When Y5In2Ge (space group I4/mcm) is calculated with r2SCAN meta-GGA, the Fermi-level density of states is 0.76 per eV per atom. When Mg6Ca (space group #62) is calculated with r2SCAN meta-GGA, the Fermi-level density of states is 0.39 per eV per atom. When InCo4As3 (space group #44) is calculated with r2SCAN meta-GGA, the Fermi-level density of states is 0.36 per eV per atom. We ran r2SCAN meta-GGA on CrCe2N3 (space group #71) and found that its Fermi-level density of states is 0.38 per eV per atom. We ran r2SCAN meta-GGA on Ru3PtGa4 (space group Pmmm) and found that its Fermi-level density of states is 0.33 per eV per atom. We ran r2SCAN meta-GGA on Ni20Sn3B6 (space group Fm-3m) and found that its Fermi-level density of states is 0.65 per eV per atom. When hexagonal AlPdGd is calculated with r2SCAN meta-GGA, the Fermi-level density of states is 0.55 per eV per atom. When Bi4CuNi2 (space group #63) is calculated with r2SCAN+rVV10, the Fermi-level density of states is 0.36 per eV per atom. We ran r2SCAN+rVV10 on InCu2BaSe4 (space group #121) and found that its Fermi-level density of states is 0.48 per eV per atom. We ran r2SCAN meta-GGA on PtY6Se3S2 (space group #12) and found that its Fermi-level density of states is 0.45 per eV per atom. We ran r2SCAN meta-GGA on W3VTa2 (space group #123) and found that its Fermi-level density of states is 0.79 per eV per atom. When Ga3MgBa2 (space group #8) is calculated with r2SCAN meta-GGA, the Fermi-level density of states is 0.55 per eV per atom.